Computed values

LDA gives a 2D slab of ordered GeSe0.5Te0.5 (180°-twisted bilayer, Se-on-Te stacking) an interlayer binding energy of the bilayer of 0.360 J/m2. LDA predicts that a 2D slab of silicon monophosphide (SiP) (bilayer, one layer rotated by 180°, P at the hollow site) has an interlayer binding energy of the bilayer of 0.170 J/m2.